1. gamma-Sn3N4, (100) surface plane, terminated by half a plane of Sn over 2 N: r²SCAN work function 5.4 eV
2. orthorhombic Al3Ag2NiZr2Sc in Amm2, no. 38: r²SCAN states at the Fermi level 0.70 per eV per atom
3. tetragonal GaCo2Ta2Sb in I-42d, no. 122: r²SCAN rms displacement at 298 K (Ta, c) 0.055 Å, rms displacement at 298 K (Ta, perpendicular to c) 0.055 Å, rms displacement at 298 K (Co, c) 0.057 Å, rms displacement at 298 K (Co, perpendicular to c) 0.057 Å, rms displacement at 298 K (Ga, c) 0.062 Å, rms displacement at 298 K (Ga, perpendicular to c) 0.066 Å
4. L10 PtNi in P4/mmm, no. 123, neutral Ni vacancy, Ni-rich: r²SCAN unrelaxed formation energy 1.10 eV, change of net moment -0.6 μB
5. tetragonal RuAgO4 in I-4, no. 82: r²SCAN (remark: without LO-TO splitting) highest zone-center phonon frequency 820 cm⁻¹
6. tetragonal GaLaO2S in P4mm, no. 99: r²SCAN calculated least direct gap 1.83 eV
7. pyrite-type PtSb2 in Pa-3: r2SCAN with spin–orbit coupling (remark: The undoped crystal's own electrons and holes change the coefficient by 10 μV/K or more up to 10¹⁹ per cm³ at 300 K, up to 10²⁰ at 600 K and up to 10²⁰ at 900 K, and the second set's often at heavier doping and lower temperature too. Those values hang on the gap, and on giving electrons and holes the same relaxation time. HSE06 gives these bands a gap of 0.11 eV) undoped carriers of each sign (300 K) 9e+18 per cm³, undoped carriers of each sign (600 K) 4.8e+19 per cm³, undoped carriers of each sign (900 K) 1.2e+20 per cm³
8. tetragonal Ru3Ti2Nb in P4/mmm, no. 123, constrained to the ZrTi2Ru3 lattice: PET-OMAD-S (machine-learned potential) (remark: without LO-TO splitting) highest zone-center phonon frequency 320 cm⁻¹
9. TiNbAu in P4/nmm: r2SCAN+SOC density of states within about 0.2 eV of the Fermi level 0.881 states/eV per atom
10. hexagonal AlYO3: HSE06+D3 calculated band gap 5.5 eV
11. Sr8Bi2Sb3 in Cmmm: r2SCAN+rVV10 plasma frequency 1.49 eV, rms Fermi velocity 3.68 ×10⁵ m/s, resistivity times mean free path 87.3 ×10⁻¹⁶ Ω m², lowest plasma frequency 1.38 eV, highest plasma frequency 1.57 eV, resistivity times mean free path along best axis 76.1 ×10⁻¹⁶ Ω m²
12. Sr6YGa(BO3)6 in R-3, at 600 K: r²SCAN cubic forces at classical thermal displacements percent of harmonic 19, four phonon percent of heat carrying phonons scattering 16, tunnelling percent of conductivity 41
13. tetragonal Ni2AgKF6 in P4/mmm, no. 123: r2SCAN+U energy above hull 14 meV/atom, density 4.99 g/cm³
14. orthorhombic Al3Zn8La3 in Immm, no. 71: r²SCAN interband ε2 (0.5 eV) 83, interband ε2 (0.75 eV) 58, interband ε2 (1 eV) 44, interband ε2 (1.25 eV) 39, interband ε2 (1.5 eV) 32, interband ε2 (2 eV) 24
15. antifluorite Rb2O in Fm-3m, (110) surface, ending in half a plane of Rb2O over Rb2O, from the bulk band edges: HSE surface ionization energy 2.7 eV
16. orthorhombic GaCr3C in Cmcm, no. 63, (110) surface plane, d_slab = 5.4 Å: GGA-PBEsol (remark: doubtful) surface energy 2.7 J/m²
17. trigonal Sn3MoS7Te in P3m1, no. 156: rev-vdW-DF2 formation energy -0.4 eV per atom
18. Zr4IrBi2 in I4/mcm: r²SCAN field gradient Vzz (Zr) 6.47 ×10²¹ V/m², field gradient's asymmetry (Zr) 0.11, quadrupole coupling size (Zr) 27.5 MHz, highest NQR line (Zr) 8.23 MHz, field gradient Vzz (Bi) 17.2 ×10²¹ V/m²
19. HfRhAs in Pnma: r²SCAN field gradient Vzz (As) 5.25 ×10²¹ V/m², field gradient's asymmetry (As) 0.01, quadrupole coupling size (As) 39.5 MHz, highest NQR line (As) 19.7 MHz
20. Ta2V4Au3C3 in C2/c: r²SCAN resistivity times mean free path along worst axis 20.9 ×10⁻¹⁶ Ω m²
21. tetragonal Nb2TiO6 in P42/mnm, no. 136: r2SCAN+U+rVV10 bulk modulus 252 GPa
22. rhombohedral PdSr4O6 in R-3c, no. 167: r²SCAN strongest infrared line 449 cm-1, strongest infrared line's intensity 1886 km/mol, total infrared intensity 6375 km/mol, highest polar longitudinal frequency 566 cm-1
23. cubic NbCa6O8 in Fm-3m, no. 225: r2SCAN+DMFT at 600 K, paramagnetic largest instantaneous local moment along one axis by DMFT 1.46 μB, paramagnet's largest lasting local moment along one axis by DMFT 0.87 μB
24. monoclinic Ti2In2O7 in C2/m, no. 12, temp. 600 K: r²SCAN lattice thermal conductivity 3.2 W/(m K), isotopically pure lattice thermal conductivity 3.2 W/(m K), lattice thermal conductivity in 100 nm grains 2.5 W/(m K), lattice thermal diffusivity 1.1 mm²/s, isochoric heat capacity 2.79 MJ/(m³ K), heat capacity weighted anharmonic linewidth percent of frequency 7.2
25. LaAsO4 in I41/a, interstitial H, in the growth that favours it most: r2SCAN with HSE06 band edges formation energy with Fermi level at valence band top (charge +1) -2.03 eV, formation energy with Fermi level at valence band top (charge 0) 2.57 eV, formation energy with Fermi level at valence band top (charge -1) 6.43 eV
26. hexagonal In3Ni2Ti3 in P-62m, no. 189: r²SCAN shear modulus 63.4 GPa, Young's modulus 162 GPa, Poisson ratio 0.28, density 7.52 g/cm³, hydrostatic bulk modulus 123 GPa, universal anisotropy index 0.09
27. orthorhombic GaNiV4 in Cmmm, no. 65, (100) surface plane, d_slab = 7.8 Å: r2SCAN+SOC density of states within about 0.2 eV of the Fermi level 0.973 states/eV per atom
28. orthorhombic Zn4Cu4La3 in Immm, no. 71: r²SCAN wavelength (dip in reflectance) 400 nm, reflectance (dip in reflectance) 49 %
29. hexagonal In3PdIr2Mg3 in P-62m, no. 189: r²SCAN formation energy -0.4 eV per atom
30. tetragonal GaCs4I5 in I4, no. 79: r2SCAN+rVV10 volume 52 Å³ per atom
31. amorphous Ga0.39Ta0.33Hf0.28O1.97: r2SCAN+rVV10 (remark: a learned potential made the glass) density 7.28 g/cm³
32. monoclinic Sn3HgSbAs in P21/m, no. 11: BEEF-vdW density of states within about 0.4 eV of the Fermi level 0.475 states/eV per atom